{"compound": "orthorhombic In3Ga3As2Sb4", "space_group": "C222", "system": "2 + 2 superlattice", "method": "DFT-r2SCAN", "density [g/cm3]": 6.875, "average nearest-neighbour interatomic distance [angstrom]": 2.792, "lattice parameter a [angstrom]": 3.135, "b [angstrom]": 23.34, "cell parameter along the c axis [angstrom]": 15.72, "Ga–neighbour distance averaged over the 6 closest atoms [angstrom]": 2.902}
{"compound": "cubic GeP2 (germanium diphosphide)", "space_group": "Pa-3", "method": "DFT-r2SCAN", "density [g/cm3]": 4.218, "average nearest-neighbour interatomic distance [angstrom]": 2.257, "lattice parameter a [angstrom]": 5.962, "average distance from the Ge site to its 6 nearest neighbors [angstrom]": 2.521}
{"compound": "tetragonal YVS4", "space_group": "I41/a", "method": "DFT-HSE06", "density [g/cm3]": 3.449, "average nearest-neighbour interatomic distance [angstrom]": 2.257, "lattice parameter a [angstrom]": 6.069, "cell parameter along the c axis [angstrom]": 14.02, "average distance from the S site to its first coordination shell [angstrom]": 2.145}
{"compound": "BiSnCl5", "space_group": "P-1", "method": "r2SCAN+rVV10", "density [g/cm3]": 4.61, "energy above the lowest-energy combination of other phases [meV per atom]": -6, "cohesive energy per atom [eV/atom]": 3.03}
{"compound": "orthorhombic CdPb3Zn2O6", "space_group": "Cmm2", "method": "r2SCAN+rVV10", "density [g/cm3]": 7.866, "average nearest-neighbour interatomic distance [angstrom]": 2.113, "lattice parameter a [angstrom]": 5.724, "b [angstrom]": 17.27, "cell parameter along the c axis [angstrom]": 4.103, "average distance from the Pb site to its 4 nearest neighbors [angstrom]": 2.353}
{"compound": "CaYO2", "space_group": "P4/mmm", "method": "DFT-r2SCAN", "density [g/cm3]": 4.86, "energy above the lowest-energy combination of other phases [meV per atom]": 114, "cohesive energy per atom [eV/atom]": 6.08, "N(E_F) [per eV per atom]": 0.19}
{"compound": "CaHgSn", "space_group": "P63mc", "method": "r2SCAN+rVV10", "density [g/cm3]": 7.70, "energy above the lowest-energy combination of other phases [meV per atom]": -49, "cohesive energy per atom [eV/atom]": 2.75, "N(E_F) [per eV per atom]": 0.11}
{"compound": "monoclinic CsCuSiS3", "space_group": "P21", "method": "r2SCAN+rVV10", "density [g/cm3]": 3.41, "cohesive energy per atom [eV/atom]": 4.07}